Computed values

When Sr2MnO2Cl2 (space group I4/mmm) is calculated with SevenNet-l3i5 (machine-learned potential), the cell volume (14 atoms) is 270.4 Å³.
We ran r2SCAN on Y3PtAl5 (space group P-62m) and found that its cell volume is 185.1 Å³, its number of formula units Z is 1 and its volume per atom is 20.57 Å³.
We ran rev-vdW-DF2 on WRuP2I2 (space group P-6m2) and found that its cell volume is 122.7 Å³ and its number of atoms in the cell is 6.
When TaRu3Si2 (space group P4/mmm) is calculated with vdW-DF-cx, the cell volume is 80.55 Å³ and the number of formula units Z is 1.
We ran HSE06 on NaCaIrH6 (space group P4/nmm) and found that its cell volume (Z = 2) is 191.6 Å³.
When RbCuGaSb2O8 (space group Pm) is calculated with r2SCAN, the cell volume (26 atoms) is 329.2 Å³.
When Cs2TaOBrCl4 (space group I4mm) is calculated with r2SCAN, the cell volume is 571.1 Å³ and the number of atoms in the cell is 18.
We ran PET-OMat-S (machine-learned potential) on In2Ga2N3As (space group Cm) and found that its cell volume is 265.3 Å³ and its number of formula units Z is 2.
We ran LAK on BaSrAgSbO6 (space group I-4) and found that its cell volume (Z = 2) is 288.9 Å³ and its volume per atom is 14.44 Å³.
We ran r2SCAN on Zr2Fe3Zn (space group P63/mmc) and found that its cell volume is 180.8 Å³ and its number of formula units Z is 2.
We ran rMS-RPBEl on YPd2Zn (space group R-3m) and found that its cell volume (hexagonal axes, Z = 3) is 225.8 Å³ and its volume per atom is 18.82 Å³.
We ran r2SCAN on alpha-Pt12Si5 and found that its cell volume is 1008 Å³ and its number of atoms in the cell is 68.
When LiCuVO4 (space group Imma) is calculated with r2SCAN0, the cell volume (28 atoms) is 278.9 Å³ and the volume per atom is 9.960 Å³.
When wurtzite GaSb (space group P63mc) is calculated with PBE, the cell volume (4 atoms) is 119.6 Å³.
We ran r2SCAN+rVV10 on SbO(PO4) (space group C2/c) and found that its cell volume is 344.1 Å³, its number of formula units Z is 4 and its volume per atom is 12.29 Å³.
When calcium magnesium orthosilicate olivine is calculated with PBE0, the cell volume is 341.0 Å³ and the number of atoms in the cell is 28.
When KEuPSe4 (space group P2_1/m) is calculated with HSE06+D3, the cell volume is 385.1 Å³ and the number of formula units Z is 2.
When LaY4Au (space group P4/mmm) is calculated with HSE06 (remark: doubtful: it relaxed to a cell whose proportions differ from the given one's by over 8%), the cell volume is 188.9 Å³ and the number of formula units Z is 1.
We ran r2SCAN on K2PdBr3Cl (space group Amm2) and found that its cell volume is 457.1 Å³ and its number of atoms in the cell is 14.
When PbSi5N8 (space group R-3m) is calculated with PET-OMat-S (machine-learned potential), the cell volume (hexagonal axes, Z = 3) is 403.9 Å³.
When Zr4GaZnC2 (space group P-6m2) is calculated with AM05, the cell volume (8 atoms) is 132.9 Å³.
When ThRhAsN (space group P4/nmm) is calculated with r2SCAN, the cell volume (Z = 2) is 144.3 Å³ and the volume per atom is 18.04 Å³.
We ran r2SCAN on ScZrC2 (space group R-3m) and found that its cell volume (hexagonal axes) is 155.5 Å³ and its number of atoms in the cell is 12.
When TeAsBr (space group C2/m) is calculated with r2SCAN+D3(BJ), the cell volume is 343.1 Å³ and the number of atoms in the cell is 12.
When Nb4W2CoCu (space group R-3m) is calculated with HISS, the cell volume (hexagonal axes) is 384.3 Å³ and the number of formula units Z is 3.
When SrN6 (space group Fddd) is calculated with SevenNet-l3i5 (machine-learned potential), the cell volume (56 atoms) is 870.9 Å³.
We ran revTPSS on Zn3PBi (space group Pmm2) and found that its cell volume (5 atoms) is 106.2 Å³.
We ran MACE-MPA-0 (machine-learned potential) on TaNiGe (space group Pnma) and found that its cell volume (12 atoms) is 171.3 Å³.
We ran PBE on ScZnSi (space group P-6m2) and found that its cell volume (3 atoms) is 49.67 Å³.
When Sr2MnO3 (space group Pnma) is calculated with r2SCAN, the cell volume (24 atoms) is 364.6 Å³.
When Zr2Se3S3 (space group Pm) is calculated with r2SCAN, the cell volume is 187.3 Å³ and the number of formula units Z is 1.
When NiCu (space group P-3m1) is calculated with SevenNet-l3i5 (machine-learned potential), the cell volume is 45.06 Å³ and the number of formula units Z is 2.